DFT results

Task: estimate the RPBE result for RbAgS (P4/nmm).
Answer: cell volume (6 atoms) 171.5 Å³ and volume per atom 28.58 Å³

Q: What does DFT (r2SCAN) give for Zr4NbTe4 (I4/m)?
A: The cell volume (Z = 2) is 448.0 Å³ and the volume per atom is 24.89 Å³.

Q: What does DFT (PBEsol) give for NbW (Pm-3m)?
A: The cell volume (2 atoms) is 32.92 Å³.

Q: What does rVV10 give for FeVS2Se2 (P-6m2)?
A: The cell volume is 111.4 Å³ and the number of atoms in the cell is 6.